Within r2SCAN meta-GGA, ZnLi2SiS4 (space group Pmn21) is found to have a volume of the unit cell of 308.7 Å³ and a number of atoms in the cell of 16.

Within DFT-LDA, InGaAlN3 (space group P21) is found to have a volume of the unit cell (Z = 2) of 143.5 Å³.

Within r2SCAN+rVV10, HgZnGeTe4 (space group I-4, tetragonal) is found to have a volume of the unit cell of 436.4 Å³ and a number of formula units Z of 2.

SnPt3S8 (space group C2/m, monoclinic) was studied in r2SCAN+D3(BJ)-ATM+SOC, where its volume of the unit cell (Z = 2) equals 484.7 Å³.

Cr2VTe4 (space group C2/m) was studied in r2SCAN+rVV10, where its volume of the unit cell (Z = 2) equals 343.6 Å³.

ordered Sn0.75Ge0.25Se (space group Pm, monoclinic) was studied in r2SCAN+rVV10, where its volume of the unit cell (8 atoms) equals 210.2 Å³.

alpha-TeO2 was studied in HSE06 hybrid DFT, where its volume of the unit cell equals 184.3 Å³ and its number of formula units Z equals 4.

Within r2SCAN meta-GGA, Pd8Sn2Bi (space group C2/m, monoclinic) is found to have a volume of the unit cell of 373.7 Å³ and a number of formula units Z of 2.

Ag2CaPbBr6 (space group R3, rhombohedral) was studied in LC-ωPBE+SOC, where its volume of the unit cell (hexagonal axes) equals 926.1 Å³ and its number of formula units Z equals 3.

CuAsCl (space group R-3m, rhombohedral) was studied in r2SCAN+rVV10, where its volume of the unit cell (hexagonal axes, Z = 6) equals 371.7 Å³ and its volume per atom equals 20.65 Å³.

Within PET-OMAD-S (machine-learned potential), InGa2P2Sb (space group Imm2, orthorhombic) is found to have a volume of the unit cell (12 atoms) of 290.0 Å³ and a volume per atom of 24.16 Å³.

Within r2SCAN meta-GGA, LaSc2Ge3 (space group P-1, triclinic) is found to have a volume of the unit cell of 526.8 Å³ and a number of atoms in the cell of 24.

Within MS-B86bl, Cs2RbCrF6 (space group Fm-3m, cubic) is found to have a volume of the unit cell (Z = 4) of 844.8 Å³.

Within r2SCAN meta-GGA, Sn (space group P63/mmc, hexagonal) is found to have a volume of the unit cell (8 atoms) of 282.7 Å³.

Within HSE06 hybrid DFT, Ti5Pt3 (space group Cmmm, orthorhombic) is found to have a volume of the unit cell of 250.7 Å³ and a number of formula units Z of 2.

α-ThCl4 was studied in r2SCAN+D4, where its volume of the unit cell equals 535.0 Å³ and its number of formula units Z equals 4.

VCo2Ge (space group I4/mmm, tetragonal) was studied in HSE06 hybrid DFT, where its volume of the unit cell equals 94.56 Å³, its number of formula units Z equals 2 and its volume per atom equals 11.82 Å³.

ordered Si0.5Ge0.375Sn0.125 (space group P3m1, trigonal) was studied in PET-OMat-S (machine-learned potential), where its volume of the unit cell (8 atoms) equals 187.4 Å³.

Within r2SCAN+SOC, Mo3HfCN3 (space group P4mm) is found to have a volume of the unit cell of 84.80 Å³ and a number of atoms in the cell of 8.

Y2Si2O7 (space group Fd-3m, cubic) was studied in GGA-PBEsol, where its volume of the unit cell (Z = 8) equals 885.2 Å³ and its volume per atom equals 10.06 Å³.

Within PET-MAD-S 1.6 (machine-learned potential), Sr4Li3AgTe4F4 (space group I-42m, tetragonal) is found to have a volume of the unit cell (32 atoms) of 713.4 Å³.

BaPdNiAs2 (space group I-4m2) was studied in RPBE, where its volume of the unit cell equals 225.0 Å³ and its number of atoms in the cell equals 10.

Within HSEsol, orthorhombic LaInO3 is found to have a volume of the unit cell of 273.0 Å³ and a number of atoms in the cell of 20.

Within SCAN+rVV10, CdPtSn (space group F-43m, cubic) is found to have a volume of the unit cell (Z = 4) of 253.2 Å³ and a volume per atom of 21.10 Å³.

Within r2SCAN+rVV10, NiGaSn (space group F-43m) is found to have a volume of the unit cell of 203.9 Å³ and a number of formula units Z of 4.

YbCuSb2 (space group P4/nmm, tetragonal) was studied in MACE-MPA-0 (machine-learned potential), where its volume of the unit cell equals 189.2 Å³, its number of formula units Z equals 2 and its volume per atom equals 23.65 Å³.

Within r2SCAN meta-GGA, CaCu2O2 (space group I41/amd, tetragonal) is found to have a volume of the unit cell (20 atoms) of 262.3 Å³.

PrMgPO (space group R-3m, rhombohedral) was studied in GGA-PBEsol, where its volume of the unit cell (hexagonal axes, Z = 6) equals 438.9 Å³.

Within GFN1-xTB (tight binding), wurtzite BP (space group P63mc, hexagonal) is found to have a volume of the unit cell (Z = 2) of 47.93 Å³ and a volume per atom of 11.98 Å³.

Ag3GaO3 (space group R32, rhombohedral) was studied in SevenNet-0 (machine-learned potential), where its volume of the unit cell (hexagonal axes, 21 atoms) equals 321.5 Å³.

Within PET-OMat-S (machine-learned potential), TiTa4Mn5 (space group P4/mmm, tetragonal) is found to have a volume of the unit cell (Z = 1) of 141.4 Å³.

Rh2CoPtAl4 (space group R-3m) was studied in GGA-PBEsol, where its volume of the unit cell (hexagonal axes, Z = 3) equals 312.4 Å³ and its volume per atom equals 13.02 Å³.